Calculated properties

- CsSrSbBr$_{6}$ (11$\bar{2}$0) [P312, trigonal], 3.8 Å thick layer: HSE06 (remark: doubtful: the cells may differ in a second way, such as a distortion that only some of them made, so their differences needn't come from the stated change) surface ionization potential 6.83 eV